First-principles data

crystal	space group	theory	result
MoAlGe	Fdd2	revTPSS	cell volume 354.7 Å³; number of atoms in the cell 24
Ga3AlP4	Pmm2	PBE	cell volume 166.8 Å³; number of atoms in the cell 8; volume per atom 20.86 Å³
Sc2HfGa5	I4mm	LDA	cell volume 271.9 Å³; number of atoms in the cell 16; volume per atom 16.99 Å³
ZrSi2Ge	I4/mmm	r²SCAN+rVV10	cell volume 132.3 Å³; number of atoms in the cell 8; volume per atom 16.53 Å³
CaLaO(BO3)	Pnma	r²SCAN	cell volume 403.2 Å³; number of atoms in the cell 28; volume per atom 14.40 Å³
GaScAl2N4	Cm	r²SCAN	cell volume 149.8 Å³; number of formula units Z 2; volume per atom 9.364 Å³
MnRuGa2	Fm-3m	r²SCAN	cell volume 220.5 Å³; number of formula units Z 4; volume per atom 13.78 Å³
SrPtBi2	Cmmm	HSE06	cell volume (Z = 2) 236.9 Å³
CdTiO3	Pnma	HSE06	cell volume (Z = 4) 218.0 Å³
Ba4Bi2S	P21/c	PBE	cell volume 632.9 Å³; number of formula units Z 2
Ba2ZrSnO6	P4/mmm	PBE	cell volume 149.4 Å³; number of atoms in the cell 10; volume per atom 14.94 Å³
HfVCSi	Pmn21	PBEsol	cell volume 106.0 Å³; number of formula units Z 2; volume per atom 13.25 Å³